| compound | symmetry | theory | remark | magnetic moment [μB/formula unit] |
|---|---|---|---|---|
| MnFe₂O₄ | Imma, no. 74 | r2SCAN+U | - | 15.00 |
| La₂Ti₂O₃Se₂ | I4/mmm, no. 139 | r2SCAN | - | 0.00 |
| Cs₃AuI₂ | P3̄m1, no. 164 | HSEsol | - | 0.00 |
| Ru₃Rh | P3̄m1, no. 164 | r2SCAN | - | 0.00 |
| NaNdTiO4 | P4/nmm | HSE06 | 4f moments left out | 0.00 |
| YbFe₂Si₂ | I4/mmm, no. 139 | r2SCAN | - | 4.28 |
| ReO₃Cl | P2₁/c, no. 14 | r2SCAN+rVV10 | - | 0.00 |
| Ag₃Sn | Pm3̄m, no. 221 | r2SCAN+rVV10 | - | 0.00 |
| Lu₃V₈SiO₂₄ | P1, no. 1 | HSE06 | - | 0.00 |
| Li₂NiBr₅ | Cm, no. 8 | HSE06 | - | 0.00 |
| Hg₂SiO₄ | Fddd, no. 70 | HSE06 | - | 0.00 |
| Li₇P₅ | Cm, no. 8 | LAK | - | 0.00 |
| RbMnClF₃ | P6̄2m, no. 189 | r2SCAN+U | - | 0.00 |
| Ru₃B | R3̄c, no. 167 | r2SCAN | - | 0.00 |
| LiBePS₄ | I4̄, no. 82 | PBE | - | 0.00 |
| Ni₃Ga₂As | P6̄m2, no. 187 | r2SCAN | - | 0.00 |
| Ca₄ZnO₅ | R3̄m, no. 166 | r2SCAN | - | 0.00 |
| Ba₂Fe₄OS₅ | Pmm2, no. 25 | r2SCAN | - | 0.00 |
| La₂Ge | I4/mmm, no. 139 | r2SCAN | - | 0.44 |
| InF | R3m, no. 160 | optB86b-vdW | - | 0.00 |
| RuFe₄ | Fmmm, no. 69 | PBEsol | another spin order may be lower | 9.78 |
| CoMgCr₄O₈ | F4̄3m, no. 216 | HSE06 | not the ground state | 15.00 |
| La2Ni3IrSi4 | P-4m2 | r2SCAN | - | 0.00 |
| Sr7PbO8 | Fm-3m | HSE06 | - | 0.00 |